Calculations on MgZrPdCu intermetallic (F-43m) with r2SCAN meta-GGA yield an imaginary part of the interband dielectric function at 0.5 eV of 78, an imaginary part of the interband dielectric function at 0.75 eV of 36, an imaginary part of the interband dielectric function at 1 eV of 20, an imaginary part of the interband dielectric function at 1.25 eV of 14, an imaginary part of the interband dielectric function at 1.5 eV of 12 and an imaginary part of the interband dielectric function at 2 eV of 12.
With HSE06 hybrid DFT, we obtain for Ba₅Mg intermetallic (P4/mmm) a D(E) averaged from about 0.2 eV below to about 0.2 eV above EF of 1.280 states/eV per atom.
Calculations on Rb6SiF12 (R-3) with HSE06 hybrid DFT yield a largest absolute integrated magnetization in any F atomic sphere of 0.34 μ_B.
Calculations on BaCuTeF (P4/nmm) with r2SCAN+SOC (remark: The undoped crystal's own electrons and holes change the coefficient by 10 μV/K or more up to 10¹⁸ per cm³ at 900 K, and the second set's often at heavier doping and lower temperature too. Those values hang on the gap, and on giving electrons and holes the same relaxation time. r2SCAN usually makes a gap too narrow. HSE06 gives these bands a gap of 1.72 eV) yield a conductivity-to-relaxation-time ratio (undoped, a direction, 600 K) of 0.00023 ×10¹⁸ per Ω m s, a conductivity-to-relaxation-time ratio (undoped, a direction, 900 K) of 0.013 ×10¹⁸ per Ω m s, an undoped electrical conductivity over relaxation time along the c axis at 600 K of 2.4e-05 ×10¹⁸ per Ω m s and an undoped electrical conductivity over relaxation time along the c axis at 900 K of 0.0012 ×10¹⁸ per Ω m s.
With r2SCAN+rVV10, we obtain for C₁₀H₁₁ClCuN₄O (P-1) a calculated smallest direct gap of 1.50 eV.
Calculations on CaAuIn intermetallic (P6₃/mmc) with r2SCAN meta-GGA yield a density of states at the Fermi level with spin-orbit coupling of 0.41 per eV per atom.
Calculations on tetragonal Cu₂CdGeSe₄(001) with a cubic Co₃O₄(100) overlayer with r2SCAN+rVV10 with HSE06 band edges yield a valence band offset of Co₃O₄ with respect to Cu₂CdGeSe₄ of -1.21 eV and a conduction band offset of Co₃O₄ with respect to Cu₂CdGeSe₄ of 1.16 eV.
With r2SCAN meta-GGA, we obtain for LaRhGa₂Al₄ intermetallic (P4/mmm) a 5d-projected local density of states at the Fermi level per eV per lanthanum atom of 0.35, a 4f-projected local density of states at the Fermi level per eV per lanthanum atom of 0.10, a 4d-projected local density of states at the Fermi level per eV per rhodium atom of 0.21, a 4s-projected local density of states at the Fermi level per eV per gallium atom of 0.019, a 4p-projected local density of states at the Fermi level per eV per gallium atom of 0.20 and a 3p-projected local density of states at the Fermi level per eV per aluminum atom of 0.22.
With r2SCAN meta-GGA, we obtain for calcium ruthenium fluoride (CaRuF₅) (P2₁/c) a G of 25.2 GPa, an E of 65.4 GPa, a Poisson's ratio ν of 0.30, a crystallographic density Dx of 3.86 g/cm3, an inverse volume compressibility of 50.4 GPa and an A^U of 3.7.
Calculations on barium cobalt neptunium oxide (Ba₂CoNpO₆) (Fm-3m) with r2SCAN+U yield an E_hull of 0.0 meV atom⁻¹, a crystallographic density Dx of 7.61 g/cm3 and a formation energy with SOC of -2.996 eV/atom.
Calculations on LaCoZn3 (Pm-3m) (at 15 GPa) with DFT-LDA yield a D(E) averaged from about 0.2 eV below to about 0.2 eV above EF of 0.760 states/eV per atom and a maximum spin magnetic moment on a single atom of 0.000 μ_B.
With HSE06+SOC, we obtain for electrons in CaAl2Si2-type BaMg2As2 (P-3m1) a S (600 K, doping 1e+18 cm⁻³) of -609 μV/K, a S (600 K, doping 1e+19 cm⁻³) of -411 μV/K, a S (600 K, doping 1e+20 cm⁻³) of -220 μV/K and a S (600 K, doping 1e+21 cm⁻³) of -73 μV/K.
With HSE06 hybrid DFT, we obtain for Ag₃B₅O₉ (P2₁2₁2₁) a calculated band gap of 3.25 eV.
Calculations on bismuth tin sulfide (Bi₂SnS₄) (R-3m) with AMSET without the carriers' screening of phonons (r2SCAN's bands fitted to HSE06's, with spin-orbit coupling) yield an AMSET electron drift mobility at T = 600 K of 40 cm² V⁻¹ s⁻¹, a (S²σ)_max (n-type, T = 600 K, AMSET) of 2.8 μW/(cm K²), a S (AMSET, ne = 10¹⁹ cm⁻³, T = 600 K) of -213 μV/K, a ZT at optimal n-type doping (T = 600 K, assumed κL) of 0.15, an AMSET electron mobility along the second-best axis at 600 K of 53 cm² V⁻¹ s⁻¹ and an intrinsic electron–polar-phonon scattering rate at 600 K of 135.5 per ps.
With DFT-LDA, we obtain for the (100) surface of La2ScGe2 (P4/mbm) (14.9 Å film) a D(E) averaged from about 0.2 eV below to about 0.2 eV above EF of 0.884 states/eV per atom.
With r2SCAN+rVV10, we obtain for amorphous As39Ge30Te31 (remark: a learned potential made the glass) a harmonic specific heat at 500 K of 0.271 J g⁻¹ K⁻¹ and a harmonic specific heat at 600 K of 0.272 J g⁻¹ K⁻¹.
Calculations on Y2NiZnSi2 (Pmm2) with r2SCAN meta-GGA yield an imaginary part of the interband dielectric function at 3 eV of 7.2 and an imaginary part of the interband dielectric function at 5 eV of 9.8.
Calculations on Hf₄Mn₂In₅ intermetallic (P2/m) with PBEsol+DMFT at 600 K with a fixed double counting, paramagnetic yield a calculated paramagnetic-phase band gap from dynamical mean-field theory of 0.0 eV, a DMFT mass renormalization of 2.01, a Sommerfeld coefficient γ per formula unit from DMFT of 61.9 mJ/(mol K²), a max. local √⟨m_z²⟩ (DMFT) of 2.29 μ_B and a DMFT persistent local moment of 1.26 μ_B.
With r2SCAN meta-GGA, we obtain for ScVZn₄ intermetallic (F-43m) a μ0M of 0.41 T and a DOS spin polarization at EF of -20 %.
With HSE06 hybrid DFT, we obtain for a (110) slab of AlGaTeO₆ (P4₂nm) (outermost layer 3 O, subsurface Ga₂Al₂Te₂O₆, from the bulk band edges) a surface electron affinity of 5.59 eV.
With r2SCAN meta-GGA, we obtain for Pd9Zn2Sb (P4/mmm) a real relative permittivity (n² − k²) at 633 nm of -9.8 and an imaginary dielectric function ε2(633 nm) of 25.
Calculations on yttrium palladium phosphide (YPd₅P₂) (Immm) with r2SCAN meta-GGA yield an electric field gradient Vzz at Y of -2.52 ×10²¹ V/m², an electric field gradient asymmetry η at the yttrium nucleus of 0.92, an electric field gradient Vzz at P of 2.77 ×10²¹ V/m² and an electric field gradient asymmetry η at the phosphorus nucleus of 0.46.
Calculations on ScNbB₂O₆ (R-3) with r2SCAN meta-GGA yield a crystallographic density Dx of 4.14 g/cm3, a decomposition energy ΔEd (compound minus competing phases) of 105 meV atom⁻¹ and an E_coh of 6.82 eV/atom.
With r2SCAN meta-GGA, we obtain for Sr2CdRuO6 (C2/m) a Bader partial charge averaged over Sr sites of 1.64 e, a Bader partial charge averaged over Cd sites of 1.35 e, a Bader partial charge averaged over Ru sites of 2.25 e and a Bader partial charge averaged over O sites of -1.15 e.
With r2SCAN meta-GGA, we obtain for WMo₂Tc₃Al intermetallic (P4/mmm) a magnetization M of 0.00 μB/atom.
Calculations on a Ta substitutional on Hf in HfIrCu₄ intermetallic (F-43m) (1/4 substitution) with r2SCAN+SOC yield an energy of substitution of 0.70 eV.
With r2SCAN meta-GGA, we obtain for an Au substitutional on Ga in rock-salt GaTe (Fm-3m) (1/16 substitution) (remark: doubtful) an energy of substitution of 0.23 eV.
Calculations on ScAsS3 (Pnma) with r2SCAN+rVV10 yield a Bader partial charge averaged over Sc sites of 1.85 e, a Bader partial charge averaged over As sites of 0.91 e and a Bader partial charge averaged over S sites of -0.92 e.
With r2SCAN meta-GGA, we obtain for hafnium iron boride (Hf₂FeB₂) (P4/mbm) a magnetization M of 0.00 μB/atom.
With r2SCAN meta-GGA, we obtain for FeRhIr intermetallic (P3m1) an imaginary part of the interband dielectric function at 3 eV of 18 and an imaginary part of the interband dielectric function at 5 eV of 6.1.
With GGA-PBE, we obtain for altaite (PbTe) an elastic tensor component C33 of 104 GPa, an elastic tensor component C44 of 14.2 GPa and an elastic tensor component C66 of 14.2 GPa. In experiments on it, the C44 is 13 GPa (rock salt, 300 K).
Calculations on Sr₂Ag₃InGa₄ intermetallic (P-4m2) with r2SCAN meta-GGA yield a silver 4d occupation number per atom of 9.7, an EF-referenced center of mass of the occupied Ag 4d partial DOS of -5.24 eV, an indium 5s occupation number per atom of 1.1, an EF-referenced center of mass of the occupied In 5s partial DOS of -6.02 eV, an indium 5p occupation number per atom of 2.3 and an EF-referenced center of mass of the occupied In 5p partial DOS of -3.28 eV.